* MnPd5Zn2 in I4/mmm: r2SCAN meta-GGA cell volume V 230.9 Å³, number of atoms in the cell 16
* CaSn2Te4 in Cmcm: r2SCAN+rVV10 cell volume V (28 atoms) 899.1 Å³
* Sc2TiN2 in Immm: DFT (PBEsol) cell volume V 126.6 Å³, number of formula units Z 2
* ScMnPb in P6_3/mmc: MS-PBEl cell volume V (6 atoms) 124.7 Å³
* GeNb3S6 in P6_322: r2SCAN+rVV10 cell volume V 390.0 Å³, number of formula units Z 2
* LiMgRhCl6 in P2/c: r2SCAN meta-GGA cell volume V (18 atoms) 399.8 Å³
* Mn3Cr4Fe3CoSi5 in R3m: DFT (PBEsol) (remark: doubtful) cell volume V (hexagonal axes, 48 atoms) 525.3 Å³
* HgCdTe2 in Pmc21: r2SCAN+rVV10 cell volume V (8 atoms) 277.5 Å³
* AgPd in P3m1: DFT-LDA cell volume V (Z = 2) 60.15 Å³
* Er2Co12P7 in P-6: DFT (PBE) cell volume V 249.7 Å³, number of formula units Z 1, volume per atom 11.89 Å³
* AgO in P4_2/mmc: PET-OMat-S (machine-learned potential) cell volume V 60.24 Å³, number of atoms in the cell 4
* MnCrHfO7 in P-31c: r2SCAN+U+rVV10 cell volume V (40 atoms) 488.8 Å³
* CuInNCl in R3m: optB88-vdW cell volume V (hexagonal axes, 12 atoms) 194.6 Å³
* KHf2Pt2BiSb2 in P3m1: r2SCAN meta-GGA cell volume V (Z = 1) 213.9 Å³
* BP in P6_3/mmc: GFN1-xTB (tight binding) (remark: doubtful: it relaxed to a cell whose proportions differ from the given one's by over 8%) cell volume V (Z = 2) 42.63 Å³, volume per atom 10.66 Å³
* Cu3N in Pm-3m: PBEsol+U cell volume V 55.27 Å³, number of formula units Z 1